PBE run on Ir11Er3B4 (P6/mmm) (remark: 4f moments left out) finished: M_tot = 0.00 μB per formula unit
r²SCAN run on Mn2C (Pbcn) finished: total magnetic moment = 5.3 μB per formula unit
BEEF-vdW run on RuIr2Co2 (R-3m) (remark: another spin order may be lower) finished: magnetic moment per formula unit = 3.16 μB
r²SCAN run on ZnBaH4 (F-43m) finished: total magnetic moment per formula unit = 0.00 μB
PBE run on manganese orthogermanate (Fd-3m) finished: magnetic moment = 0.00 μB per formula unit
r²SCAN+rVV10 run on NaNH3I (P21/m) finished: total magnetic moment per formula unit = 0.00 μ_B
r²SCAN run on GaCo2Zr2 (Immm) finished: magnetic moment per formula unit = 1.56 μB
HSE06 run on Mn8Y7SbTe8O48 (P-1) (remark: the magnetic order is undecided) finished: magnetic moment per formula unit = 0.00 μB
r²SCAN run on AuNa2N3 (I4/mmm) finished: M_tot = 0.00 μB per formula unit
LDA run on NiCoCl6 (R-3m) (remark: another spin order may be lower) finished: magnetic moment = 1.00 μB per formula unit
PBEsol run on Th5Tc3 (P63/mcm) finished: M_tot = 0.00 μB per formula unit
HSE06 run on cristobalite-type phosphorus oxynitride (I212121) finished: total magnetic moment = 0.00 μB/formula unit
r²SCAN run on Co6Fe5Si (Immm) finished: magnetic moment = 25.36 μB per formula unit
r²SCAN+U run on CsCr2F5 (Cmmm) finished: total spin moment = 0.00 μB/formula unit
r²SCAN+rVV10 run on AcLaBa3Sb2Se3 (R3m) finished: magnetic moment = 0.00 μB per formula unit
PBEsol run on Mn4ScEuP4 (P2/m) (remark: another spin order may be lower) finished: total magnetic moment = 14.06 μB per formula unit